[r2SCAN+rVV10] AgBr6Na2Tl (No. 146): conduction-band effective mass parallel to the ab plane = 0.56 m_0, m_e* along c = 0.42 m_0